We ran GGA-PBEsol on Pt2Ge [Pnma] and found that its cell volume V is 183.8 Å³, its number of formula units Z is 4 and its volume per atom is 15.32 Å³.
When TiVO4 [Cmmm] is calculated with GGA-PBE, the cell volume V (12 atoms) is 124.6 Å³.
When Zr2Mo2C3Si [Imm2] is calculated with GGA-PBEsol, the cell volume V (16 atoms) is 204.9 Å³ and the volume per atom is 12.81 Å³.
We ran r²SCAN on Ru₆ZnGaSn₄ [P6/mmm] (remark: doubtful) and found that its cell volume V (12 atoms) is 228.2 Å³.